DFT results

When electrons in the conduction band of ErAgS$_2$ (erbium silver sulfide) (I4$_1$md) is calculated with r2SCAN+SOC, the peak thermoelectric power factor per relaxation time at 300 K for a thermopower magnitude of 100 μV/K or more is 2.2 ×10¹⁰ W/(m K² s) and the peak thermoelectric power factor per relaxation time at 600 K for a thermopower magnitude of 100 μV/K or more is 6.3 ×10¹⁰ W/(m K² s).